DFT results

sulvanite-type Cu₃VTe₄ was studied in r2SCAN+rVV10, where its energy of formation equals -0.28 eV/atom.
Within r2SCAN meta-GGA, Sc₄TiAl₅ (P4/mmm) is found to have an energy of formation of -0.44 eV/atom.
Within r2SCAN meta-GGA, ScMgNiIr (F-43m) is found to have an energy of formation of -0.58 eV/atom.
ZnV₃O₈ (Ima2) was studied in r2SCAN+U, where its energy of formation equals -2.27 eV/atom.
Ba₂PuO₂(PO₄)₂ (C2/m) was studied in r2SCAN+U, where its energy of formation equals -3.02 eV/atom.
Within DFT (PBEsol), C15 RbBi₂ is found to have an energy of formation of -0.31 eV/atom.
Within SCAN, HfNbF₆ (Fm3̄m) (remark: doubtful: it includes the strain energy of another functional's geometry) is found to have an energy of formation of -3.19 eV/atom.
Within r2SCAN+rVV10, CdGeS (Imm2) is found to have an energy of formation of -0.47 eV/atom.
Within r2SCAN meta-GGA, Ca₁₀Si₆F (I4̄2m) is found to have an energy of formation of -0.89 eV/atom.
Within r2SCAN+rVV10, Na₄SnTe₄ (P2₁2₁2₁) is found to have an energy of formation of -0.84 eV/atom.
Within r2SCAN meta-GGA, Mg₂In₃TiS₈ (R3̄m) is found to have an energy of formation of -1.16 eV/atom.
Within r2SCAN+rVV10, GdTbCl₆ (C2) is found to have an energy of formation of -2.65 eV/atom.
Ca₂TiBiO₆ (R3) was studied in DFT-LDA (remark: doubtful: it includes the strain energy of another functional's geometry), where its energy of formation equals -2.76 eV/atom.
Within HSE06 hybrid DFT, BaLa₂Y₂O₇ (Cmc2₁) is found to have an energy of formation of -3.44 eV/atom.
Within DFT (PBEsol), CaTaNO2 (I4/mcm) is found to have an energy of formation of -2.49 eV/atom.
Ti₅Ir₃ (P4/mmm) was studied in r2SCAN meta-GGA, where its energy of formation equals -0.81 eV/atom.
Within r2SCAN meta-GGA, W₂Be₁₇ (R3̄m) is found to have an energy of formation of -0.10 eV/atom.
Mg5Zn2Sn (I4/mcm) was studied in r2SCAN meta-GGA, where its energy of formation equals -0.09 eV/atom.
Within r2SCAN+rVV10, Lu2CdSe4 (Fd-3m) is found to have an energy of formation of -1.71 eV/atom.
Within r2SCAN meta-GGA, Pd2CuAu2 (C2/m) is found to have an energy of formation of -0.09 eV/atom.
Within HSE06 hybrid DFT, LuRh3B2 (P6/mmm) is found to have an energy of formation of -0.89 eV/atom.
Within r2SCAN meta-GGA, Na₂Li₆PtO₆ (R3̄) is found to have an energy of formation of -1.70 eV/atom.
Within r2SCAN meta-GGA, Hf₆CuTe₂ (P6̄2m) is found to have an energy of formation of -0.42 eV/atom.
Fe₃Ni₄Rh (Pmma) was studied in r2SCAN meta-GGA, where its energy of formation equals -0.10 eV/atom.